According to HSE06+SOC, n-type carriers in Ca2PtSnO6 (#14) has a Seebeck coefficient α for a doping density of 1e+18/cm³ at room temperature of -591 uV/K, a Seebeck coefficient α for a doping density of 1e+19/cm³ at room temperature of -394 uV/K, a Seebeck coefficient α for a doping density of 1e+20/cm³ at room temperature of -208 uV/K and a Seebeck coefficient α for a doping density of 1e+21/cm³ at room temperature of -65 uV/K.

According to HSE06+SOC, holes in AgV3O8 (P21/m) (remark: The holes are so heavy that they may hop rather than move in bands, which the calculation assumes) has a Seebeck coefficient α for a doping density of 1e+18/cm³ at room temperature of 767 uV/K, a Seebeck coefficient α for a doping density of 1e+19/cm³ at room temperature of 569 uV/K, a Seebeck coefficient α for a doping density of 1e+20/cm³ at room temperature of 370 uV/K and a Seebeck coefficient α for a doping density of 1e+21/cm³ at room temperature of 170 uV/K.